Simulation summary

When holes in Ca2InVO6 [P21/c] is calculated with HSE06+SOC, the peak relaxation-time-normalized power factor at 300 K is 22 ×10¹⁰ W/(m K² s), the peak relaxation-time-normalized power factor at 600 K is 27 ×10¹⁰ W/(m K² s) and the peak relaxation-time-normalized power factor at 900 K is 26 ×10¹⁰ W/(m K² s).